We ran PBEsol on Ru2Nb (space group Immm, orthorhombic) and found that its unit-cell volume (Z = 2) is 88.68 Å³.
When AlPd2Y (space group P6_3/mmc, hexagonal) is calculated with r2SCAN, the unit-cell volume (Z = 2) is 149.8 Å³.